First-principles data

crystal, symmetry, method, remark, result
MoSi₂C₃, Cmc2₁, DFT (PBEsol), -, unit cell volume (Z = 4) 265.4 Å³; volume per atom 11.06 Å³
Ti₂WSe₆, C2/m, r2SCAN+rVV10, -, unit cell volume (18 atoms) 384.0 Å³
HgBr₃, C2, HSE12, doubtful: it relaxed to a cell whose proportions differ from the given one's by over 8%, unit cell volume 674.9 Å³; number of formula units Z 4
V2MoFe, Pmma, r2SCAN meta-GGA, doubtful, unit cell volume (8 atoms) 107.6 Å³
PbCdLi₂, Fm-3m, r2SCAN meta-GGA, -, unit cell volume (Z = 4) 315.6 Å³; volume per atom 19.73 Å³
Ni₂FePt₁₂, I4/m, SevenNet-0 (machine-learned potential), -, unit cell volume 445.5 Å³; number of formula units Z 2; volume per atom 14.85 Å³
ZrSF₂, P4/mmm, r2SCAN meta-GGA, doubtful, unit cell volume (4 atoms) 85.02 Å³
Ga₃PAsSb, Imm2, DFT (PBE), -, unit cell volume 296.5 Å³; number of formula units Z 2
YLa₂O₃, P-3m1, rSCAN, -, unit cell volume (Z = 1) 95.32 Å³
CoS2, Pa-3, DFT (PBEsol), -, unit cell volume (Z = 4) 157.7 Å³; volume per atom 13.14 Å³
Cu₂Y₃CsTe₆, C2/m, HSE06 hybrid DFT, -, unit cell volume (Z = 2) 798.2 Å³
Ru₆NbTa₅, C2/m, PET-OMAD-S (machine-learned potential), -, unit cell volume (24 atoms) 371.7 Å³
zinc-blende HgSe, F-43m, DFT-LDA, -, unit cell volume 223.7 Å³; number of atoms in the cell 8
Bi₂Ca, Cmcm, DFT-LDA, -, unit cell volume 345.4 Å³; number of formula units Z 4; volume per atom 28.78 Å³
Cd₂OsLa₆, Immm, r2SCAN meta-GGA, -, unit cell volume (36 atoms) 1153 Å³
HfSn3O8, Cm, PET-OMat-S (machine-learned potential), -, unit cell volume 350.8 Å³; number of formula units Z 2
rhombohedral PbZrO3, R3m, DFT (PBEsol), -, "unit cell volume (hexagonal axes, 15 atoms) 217.2 Å³"
CuGaSe₂ (CGSe), P4₂/m, r2SCAN meta-GGA, -, unit cell volume (8 atoms) 220.0 Å³
D019 trititanium aluminide, -, r2SCAN meta-GGA, -, unit cell volume 132.5 Å³; number of formula units Z 2
CaCu5-type Fe₅Th, -, r2SCAN meta-GGA, -, unit cell volume 91.56 Å³; number of atoms in the cell 6; volume per atom 15.26 Å³
Mg2ScSbO6, R3, DFT-LDA, -, "unit cell volume (hexagonal axes, Z = 3) 319.8 Å³"
GeH₄ (monogermane), P2₁2₁2₁, rev-vdW-DF2, -, unit cell volume (20 atoms) 269.4 Å³
ZnCd₃S₃Te, P1, SevenNet-l3i5 (machine-learned potential), -, unit cell volume 216.2 Å³; number of atoms in the cell 8
Pt₂SeS, P-4m2, HSE06 hybrid DFT, -, unit cell volume 80.28 Å³; number of formula units Z 1
As₂Te₃ (diarsenic tritelluride), R3c, rev-vdW-DF2, -, "unit cell volume (hexagonal axes, Z = 6) 986.7 Å³"
Sn₆Ru₄Sr, I-42m, r2SCAN meta-GGA, -, unit cell volume (22 atoms) 474.3 Å³
gamma-copper monobromide, -, HSE06 hybrid DFT, -, unit cell volume (8 atoms) 188.1 Å³
Sr5LaMg2Ag4, I4/mmm, HSE06 hybrid DFT, -, unit cell volume (Z = 2) 776.0 Å³; volume per atom 32.33 Å³
SiP (silicon monophosphide), C2/m, r2SCAN+D3(BJ), -, unit cell volume (24 atoms) 488.9 Å³; volume per atom 20.37 Å³
Bi₃Ga₃InAs, R3m, r2SCAN meta-GGA, -, unit cell volume (hexagonal axes) 745.7 Å³; number of formula units Z 3
RbK₃I₄, Cmmm, PET-MAD-S 1.6+D3(BJ) (machine-learned potential), -, unit cell volume 710.5 Å³; number of formula units Z 2
SnCoNiS₄, Pnma, r2SCAN+rVV10, -, unit cell volume 454.7 Å³; number of atoms in the cell 28